Computed values

Q: What does DFT-HSE06 give for Rb2SnPbAsBi (Pm)?
A: The unit-cell volume is 460.9 Å³ and the number of atoms in the cell is 12.

Task: estimate the HSEsol result for GaAl31Sb16P16 (C2).
Answer: cell volume V (128 atoms) 3078 Å³

Task: estimate the DFT-PBEsol result for tetragonal YBaCuMnO5 (P4mm, #99).
Answer: unit cell volume 111.5 Å³ and number of atoms in the cell 9

Q: What does MACE-MPA-0 (machine-learned potential) give for monoclinic Y2Zr2O7 (C2/m, #12)?
A: The cell volume is 372.7 Å³, the number of atoms in the cell is 22 and the volume per atom is 16.94 Å³.

Q: What does MACE-MPA-0+D3(BJ) (machine-learned potential) give for Zr2PbSiO8 (I-4m2)?
A: The cell volume V is 305.8 Å³ and the number of atoms in the cell is 24.

Q: What does TM give for tetragonal La2ZnGa (P4/mmm, #123)?
A: The volume of the conventional unit cell is 102.4 Å³, the number of atoms in the cell is 4 and the volume per atom is 25.60 Å³.

Q: What does DFT-r2SCAN give for TiGeO4 (Cmmm)?
A: The unit-cell volume is 119.1 Å³ and the number of formula units Z is 2.

Q: What does DFT-PBEsol give for monoclinic KAlS2 (C2/c, #15)?
A: The conventional cell volume (16 atoms) is 417.0 Å³.

Task: estimate the DFT (LDA) result for Ca3TeO6 (R-3).
Answer: volume of the conventional unit cell (hexagonal axes) 383.9 Å³ and number of formula units Z 3

Q: What does WC give for C40 TaSi2 (P6422, #181)?
A: The unit cell volume is 129.9 Å³ and the number of atoms in the cell is 9.

Task: estimate the DFT-r2SCAN result for trigonal HfZrN2 (P3m1, #156).
Answer: conventional cell volume 189.2 Å³, number of formula units Z 4 and volume per atom 11.83 Å³

Q: What does PET-OMat-S (machine-learned potential) give for NiAl2 (P-3m1)?
A: The cell volume V is 41.42 Å³ and the number of atoms in the cell is 3.

Q: What does PBE+U give for monoclinic MnNiAs2O6 (C2/c, #15)?
A: The volume of the conventional unit cell (Z = 4) is 487.2 Å³ and the volume per atom is 12.18 Å³.

Task: estimate the PET-OMat-S (machine-learned potential) result for cubic ZrNiCuAl (F-43m, #216).
Answer: unit cell volume 234.5 Å³ and number of atoms in the cell 16

Task: estimate the BEEF-vdW result for CuAl2-type Ta2Ni.
Answer: unit cell volume 189.7 Å³, number of atoms in the cell 12 and volume per atom 15.81 Å³

Q: What does SevenNet-l3i5 (machine-learned potential) give for YTi3O6 (R3)?
A: The unit cell volume (hexagonal axes, Z = 3) is 346.5 Å³.